Q: What does r²SCAN+rVV10 give for C10H22Cl2N2O4 (No. 2)?
A: The cell volume is 364.4 Å³ and the number of atoms in the cell is 40.

Task: estimate the SevenNet-0 (machine-learned potential) result for TiVSi (P4/nmm).
Answer: cell volume (Z = 2) 87.17 Å³

Q: What does PBEsol give for rutile TiO2 (P42/mnm)?
A: The cell volume is 62.11 Å³ and the number of formula units Z is 2.

Q: What does r2SCAN give for SnCuSc (No. 160)?
A: The cell volume (hexagonal axes, Z = 9) is 523.8 Å³.

Q: What does r2SCAN give for CdSr4F10 (No. 87)?
A: The cell volume is 465.3 Å³ and the number of atoms in the cell is 30.

Q: What does r2SCAN give for ZnTi4C3 (No. 194)?
A: The cell volume is 191.5 Å³, the number of atoms in the cell is 16 and the volume per atom is 11.97 Å³.

Q: What does r2SCAN give for Ti5Sb3N (P63/mcm)?
A: The cell volume (18 atoms) is 301.1 Å³.

Q: What does PBEsol give for Li2BaNb2O7 (I4/mmm)?
A: The cell volume is 285.1 Å³ and the number of atoms in the cell is 24.

Task: estimate the r2SCAN result for La3BiO4Cl4 (I4mm).
Answer: cell volume 465.8 Å³, number of formula units Z 2 and volume per atom 19.41 Å³

Task: estimate the PET-MAD-S 1.6 (machine-learned potential) result for AlGaBN3 (No. 44).
Answer: cell volume (12 atoms) 108.8 Å³

Q: What does r2SCAN give for V8O15 (No. 12)?
A: The cell volume (46 atoms) is 506.0 Å³ and the volume per atom is 11.00 Å³.

Q: What does PBEsol give for NiAs-type BaO?
A: The cell volume (4 atoms) is 79.46 Å³.

Task: estimate the PBEsol result for CoPtMn2 (I-4m2) (remark: doubtful: it relaxed to a cell whose proportions differ from the given one's by over 8%).
Answer: cell volume 97.47 Å³ and number of atoms in the cell 8

Q: What does r²SCAN+rVV10 give for IrWO5 (Pnna)?
A: The cell volume is 310.8 Å³, the number of atoms in the cell is 28 and the volume per atom is 11.10 Å³.

Task: estimate the LDA result for InAl3AsP3 (Pmm2).
Answer: cell volume 173.4 Å³ and number of formula units Z 1

Task: estimate the PBE+D3(BJ) result for SnHfS4 (No. 12).
Answer: cell volume 267.4 Å³, number of atoms in the cell 12 and volume per atom 22.28 Å³

Q: What does r²SCAN+D3(BJ) give for SbAsSSe2 (C2/m)?
A: The cell volume is 485.9 Å³, the number of atoms in the cell is 20 and the volume per atom is 24.29 Å³.

Task: estimate the r²SCAN+rVV10 result for chalcopyrite ZnSiP2 (No. 122).
Answer: cell volume (Z = 4) 300.0 Å³ and volume per atom 18.75 Å³

Q: What does HSE06 give for Ag2BiGaS4 (I-42m)?
A: The cell volume (Z = 2) is 397.1 Å³ and the volume per atom is 24.82 Å³.

Task: estimate the r2SCAN result for Rh4BaO8 (No. 166).
Answer: cell volume (hexagonal axes) 595.1 Å³ and number of formula units Z 3

Task: estimate the PBEsol result for zinc-blende ZnO.
Answer: cell volume (8 atoms) 94.24 Å³ and volume per atom 11.78 Å³

Q: What does HSE06 give for Zn5MgSTe2Se3 (No. 6)?
A: The cell volume is 299.2 Å³, the number of formula units Z is 1 and the volume per atom is 24.93 Å³.

Q: What does PBE give for Cd3Se2Te (No. 71)?
A: The cell volume is 302.1 Å³ and the number of formula units Z is 2.

Task: estimate the r2SCAN result for ScCaCF (No. 12).
Answer: cell volume 484.5 Å³ and number of atoms in the cell 32

Task: estimate the r2SCAN result for SrAu2Al3 (P6/mmm).
Answer: cell volume (6 atoms) 119.6 Å³

Task: estimate the HISS result for Hg2Cd4S3TeSe2 (No. 8).
Answer: cell volume (24 atoms) 666.4 Å³

Task: estimate the HISS result for La3Ni2N3P2 (I4/mmm).
Answer: cell volume 304.2 Å³ and number of formula units Z 2

Task: estimate the PBEsol result for In4PAs2Sb (Cm).
Answer: cell volume (16 atoms) 464.3 Å³

Task: estimate the PBE result for ZrAl2SrO6 (No. 155).
Answer: cell volume (hexagonal axes) 313.8 Å³ and number of atoms in the cell 30

Task: estimate the r2SCAN result for Ba3CrNb32O56 (P1).
Answer: cell volume 1151 Å³, number of atoms in the cell 92 and volume per atom 12.51 Å³

Task: estimate the r2SCAN result for AlLa (No. 63).
Answer: cell volume 424.9 Å³ and number of formula units Z 8

Task: estimate the PET-MAD-S 1.6 (machine-learned potential) result for Sr3Mg3CdLa (I4mm).
Answer: cell volume (32 atoms) 1103 Å³